Calculated properties

With PET-OMAD-S (machine-learned potential), we obtain for rhombohedral C₂HfSi (R3m) a conventional cell volume (hexagonal axes, Z = 3) of 156.4 Å³ and a volume per atom of 13.04 Å³. With PET-OMat-S (machine-learned potential), we obtain for hexagonal CuGe₂La₂Pd (P6̄m2) a unit-cell volume (Z = 1) of 136.5 Å³. Calculations on tetragonal AsCaK (P4/nmm) with PBEsol+D3(BJ) yield a volume of the conventional unit cell (6 atoms) of 184.0 Å³. Calculations on orthorhombic RuV₃ (Cmcm) with PBEsol yield a cell volume V (16 atoms) of 206.5 Å³. Calculations on rock-salt ScSe (Fm3̄m) with rSCAN yield a volume of the unit cell of 162.9 Å³ and a number of formula units Z of 4. Calculations on orthorhombic perovskite O₃SnSr (Pnma) with PBE yield a unit cell volume of 275.7 Å³ and a number of formula units Z of 4. Calculations on orthorhombic MoTaTiW (Cmm2) with PET-OMat-S (machine-learned potential) yield a unit cell volume of 132.4 Å³ and a number of atoms in the cell of 8. With PBEsol, we obtain for tetragonal FeMnPdPt (I4̄m2) a cell volume V of 108.5 Å³ and a number of formula units Z of 2. With r²SCAN, we obtain for LiCa3GaAs2S2 (P2/m) a unit cell volume of 395.6 Å³ and a number of atoms in the cell of 18. With r2SCAN+D3(BJ)-ATM, we obtain for rhombohedral AgSn₃ (R3̄m) a unit cell volume (hexagonal axes, Z = 3) of 305.0 Å³ and a volume per atom of 25.42 Å³. Calculations on AgAuZn6 (P-6m2) with r²SCAN yield a volume of the unit cell (8 atoms) of 118.2 Å³. With PBEsol, we obtain for MgAg2GeSe4 (Fmm2) a volume of the unit cell (32 atoms) of 809.9 Å³.